According to r2SCAN+rVV10 with independent particles and HSE06's gap, at 589 nm, KGd(CO$_{3}$)$_{2}$ (C2/c) (gap: HSE06, wavelength: 589, thickness: 500) has a refractive index at 589 nm, if that lies below the direct gap of 1.66 and a birefringence at 589 nm, if that lies below the direct gap of 0.129.